DFT results

According to MACE-MPA-0 (machine-learned potential), ZrMn$_{2}$Ga$_{3}$ (P4/mmm, tetragonal) (remark: doubtful: it relaxed to a cell whose proportions differ from the given one's by over 8%) has a unit-cell volume of 93.23 Å³ and a number of atoms in the cell of 6. At the r2SCAN level, NaCaScF$_{6}$ (P$\bar{3}$, trigonal) shows a unit-cell volume of 200.3 Å³ and a number of formula units Z of 2. According to PBEsol, PbCdS$_{2}$O$_{6}$ (Pm, monoclinic) has a volume of the conventional unit cell of 134.6 Å³ and a number of atoms in the cell of 10. At the r2SCAN level, Ru$_{5}$Al$_{4}$Sn (P4/mmm, tetragonal) shows a unit-cell volume (Z = 1) of 138.8 Å³. According to r2SCAN, PtNi$_{4}$Al$_{5}$ (P4/mmm, tetragonal) has a cell volume V (10 atoms) of 122.6 Å³. According to Stillinger-Weber (force field), Hg3SSeTe (Imm2, orthorhombic) has a unit-cell volume (12 atoms) of 345.3 Å³. According to WC, CuPt-ordered InGaP2 (R3m) has a unit cell volume (hexagonal axes) of 274.8 Å³ and a number of atoms in the cell of 12. According to r²SCAN+rVV10, laitakarite (Bi$_{4}$Se$_{3}$) has a unit cell volume (hexagonal axes, 21 atoms) of 643.6 Å³. At the PET-OMat-S (machine-learned potential) level, Sr2ZrCrO6 (P4/mmm) shows a volume of the conventional unit cell (10 atoms) of 132.0 Å³. According to r2SCAN, CaCu5-type LaCo$_{5}$ has a unit cell volume of 87.75 Å³, a number of atoms in the cell of 6 and a volume per atom of 14.62 Å³. According to PBE+D4, Ga$_{6}$InAlN$_{8}$ (P$\bar{4}$2m, tetragonal) has a cell volume of 190.1 Å³, a number of formula units Z of 1 and a volume per atom of 11.88 Å³. At the r2SCAN level, PdAu$_{2}$ (I4$_{1}$/amd, tetragonal) shows a volume of the conventional unit cell of 398.2 Å³ and a number of formula units Z of 8. According to r2SCAN, MgAl$_{3}$GeS$_{5}$ (P$\bar{3}$m1, trigonal) has a unit cell volume (Z = 2) of 431.8 Å³. According to r²SCAN+rVV10, Sn$_{2}$GeTe$_{3}$ (P$\bar{3}$m1, trigonal) has a cell volume of 178.2 Å³ and a number of atoms in the cell of 6. At the AM05 level, W5Mo3 (P4/mmm) shows a conventional cell volume of 124.0 Å³, a number of formula units Z of 1 and a volume per atom of 15.50 Å³. According to PET-MAD-S 1.6 (machine-learned potential), KRhS$_{2}$ (P$\bar{3}$m1, trigonal) has a cell volume V (4 atoms) of 80.99 Å³. According to PET-OMat-S+D3(BJ) (machine-learned potential), Hf$_{2}$SnS$_{3}$Se$_{3}$ (Cm, monoclinic) has a unit cell volume of 422.8 Å³ and a number of formula units Z of 2. At the r2SCAN level, ScZrGe (I4/mmm, tetragonal) shows a volume of the conventional unit cell (12 atoms) of 246.7 Å³. According to PET-OMat-S (machine-learned potential), Li$_{2}$VAlO$_{4}$ (Pmmn, orthorhombic) has a volume of the unit cell (Z = 2) of 162.8 Å³. According to PBEsol, Ni2AgIr4 (Imm2) has a volume of the conventional unit cell of 188.8 Å³ and a number of atoms in the cell of 14. According to HSE06, Sc3Cu4 (I4/mmm) has a volume of the unit cell (Z = 2) of 233.7 Å³ and a volume per atom of 16.69 Å³. At the RPBE+D3 level, InB3Sb4 (P-43m) shows a unit cell volume of 179.2 Å³ and a number of formula units Z of 1. According to vdW-DF3-opt1, Ru$_{2}$ZnAl$_{3}$ (Cmmm, orthorhombic) has a unit-cell volume (Z = 2) of 163.6 Å³ and a volume per atom of 13.64 Å³. According to r2SCAN, LuMgCo$_{2}$B$_{8}$ (Amm2, orthorhombic) has a volume of the conventional unit cell of 210.2 Å³ and a number of atoms in the cell of 24.